Calculated properties

At the r2SCAN meta-GGA level, SiO<sub>2</sub>N in R3, rhombohedral shows a net moment of 0.00 μB/formula unit.
At the r2SCAN meta-GGA level, CsOsO<sub>4</sub> in I4<sub>1</sub>/a, tetragonal (remark: the magnetic order is undecided) shows a net moment of 1.00 μB/formula unit.
At the r2SCAN+rVV10 level, rock-salt LaSb in Fm-3m shows a net moment of 0.00 μB/formula unit.
At the rev-vdW-DF2 level, KNbS<sub>2</sub> in P6<sub>3</sub>/mmc, hexagonal shows a net moment of 0.00 μB/formula unit.
At the r2SCAN meta-GGA level, Li4Sc3Zr7Ir8Cu3Sn6Sb4 in Cm shows a net moment of 0.00 μB/formula unit.
According to r2SCAN meta-GGA, CaPd3Ge2 in C2/m has a net moment of 0.00 μB/formula unit.
According to DFT (PBEsol), NaSrNbVO6 in Fdd2 has a net moment of 0.00 μB/formula unit.
At the r2SCAN meta-GGA level, Sc2Co in I4/mcm (remark: in its own antiferromagnetic order) shows a net moment of 0.00 μB/formula unit.
According to r2SCAN+rVV10, GaAl2Sb3 in I-4m2 has a net moment of 0.00 μB/formula unit.
According to GAM, MnIrCoAl in P4<sub>2</sub>22, tetragonal (remark: another spin order may be lower) has a net moment of 4.68 μB/formula unit.
At the r2SCAN meta-GGA level, Ba2Ce2O5 in Pbam (remark: the magnetic order is undecided) shows a net moment of 0.00 μB/formula unit.
At the DFT (PBE) level, VS in P6<sub>3</sub>mc, hexagonal shows a net moment of 0.00 μB/formula unit.
At the r2SCAN+U level, Mg<sub>8</sub>Ni<sub>3</sub>Mn<sub>2</sub>O<sub>13</sub> in P-1, triclinic shows a net moment of 0.00 μB/formula unit.
At the DFT-LDA level, SrFe2ZrO6 in P4/mmm (remark: another spin order may be lower) shows a net moment of 3.79 μB/formula unit.
According to r2SCAN+U, SrFeF<sub>6</sub> in R-3m, rhombohedral has a net moment of 4.0 μB/formula unit.
According to r2SCAN+rVV10, sulvanite Cu<sub>3</sub>NbSe<sub>4</sub> in P-43m, cubic has a net moment of 0.00 μB/formula unit.